DFT results

At the r2SCAN+rVV10 level, SnHf2Sc (Cmcm) shows a total magnetic moment of 0.00 μB per formula unit.

At the HISS level, CdTi2 (P63/mmc) (remark: doubtful: the run may have ended in a false, metastable or unconverged electronic or spin state; another spin order may be lower) shows a total magnetic moment per formula unit of 2.25 μB.

At the PBE level, Ni2Ti2N3F3 (R3) (remark: another spin order may be lower) shows a net moment of 4.0 μB/formula unit.

At the r²SCAN level, GdScWO6 (Pna21) (remark: the magnetic order is undecided) shows a total magnetic moment per formula unit of 0.00 μB.

According to r²SCAN, Th2LuH6 (I4/mmm) has a magnetic moment per formula unit of 0.00 μB.

According to r2SCAN+rVV10, VK2Cl3F (Immm) (remark: not the ground state) has a total magnetic moment per formula unit of 3.00 μB.

At the r2SCAN+D3 level, MnPd (Pm-3m) (remark: in its own antiferromagnetic order) shows a magnetic moment of 0.00 μB/formula unit.

At the r²SCAN level, W18Ta4AsP (P4mm) shows a total magnetic moment per formula unit of 0.00 μB.

At the r2SCANh level, Zn8Cu16Ge8OS31 (Cm) shows a total magnetic moment of 0.00 μB/formula unit.

According to r²SCAN, IrFe2NiO6 (P-1) (remark: another spin order may be lower) has a net magnetic moment of 1.0 μB/formula unit.

At the r²SCAN level, Be2W (Fd-3m) shows a total magnetic moment of 0.00 μB per formula unit.

According to r2SCAN+rVV10, Ta7BiO19 (P-6c2) has a total spin moment of 0.00 μB per formula unit.

At the WC level, Pd3V (I4/mmm) (remark: other calculations of this phase find no net moment) shows a total magnetic moment of 0.93 μB per formula unit.

According to optB86b-vdW, 1T-SnSe2 (P-3m1) has a net moment of 0.00 μB/formula unit.

At the PBEsol level, Sc3C4 (I4/m) shows a magnetic moment of 0.00 μB per formula unit.

According to r²SCAN, Zn3La4O9 (Pnma) has a M_tot per f.u. of 0.00 μ_B.

At the LDA (VWN) level, TiCrN2 (P4/mmm) (remark: other calculations of this phase find no net moment) shows a net moment per formula unit of 2.40 μB.

At the PBEsol level, CrHfN2 (P4/mmm) (remark: another spin order may be lower) shows a net magnetic moment of 2.89 μB/formula unit.

At the r2SCAN+rVV10 level, Y2Te2S (Pnma) shows a M_tot per f.u. of 0.00 μ_B.

At the r2SCAN+rVV10 level, Rb31GaB2F8Br24Cl6 (R3m) shows a total magnetic moment per formula unit of 0.00 μB.

According to r²SCAN, Ru2UB2C (I4/mmm) has a magnetic moment of 1.29 μB per formula unit.

According to r²SCAN, CuNb3Hf2Si3 (Pnma) has a magnetic moment of 0.00 μB per formula unit.

According to r2SCAN+rVV10, InSr2I4Br (I4/mcm) has a magnetic moment of 0.00 μB/formula unit.

According to r2SCAN+rVV10, CsLi2N3H6 (Cmcm) has a M_tot per f.u. of 0.00 μ_B.

At the r2SCAN+rVV10 level, Bi2ClF5 (Immm) shows a magnetic moment of 0.00 μB/formula unit.

According to HSEsol, Cd31SiSe24S8 (Cm) has a magnetic moment per formula unit of 0.00 μB.

According to r²SCAN, Ni12Zr3Sc (P-6m2) has a total magnetic moment of 0.00 μB/formula unit.

According to PBEsol+SOC, Cu3MoTi4 (P4/mmm) (remark: other calculations of this phase find no net moment) has a magnetic moment per formula unit of 1.93 μB.

According to PBEsol, Pr2CuN3 (Immm) (remark: another spin order may be lower) has a magnetic moment of 3.02 μB per formula unit.

According to r2SCAN+U+rVV10, double perovskite FeNaCs2Cl6 (Fm-3m) (remark: in its own antiferromagnetic order) has a magnetic moment per formula unit of 0.00 μB.

At the r2SCAN+rVV10 level, PuICl2 (Cmcm) shows a M_tot per f.u. of 5.0 μ_B.

According to r²SCAN, AlGa2Pd2 (P-3m1) has a magnetic moment of 0.00 μB/formula unit.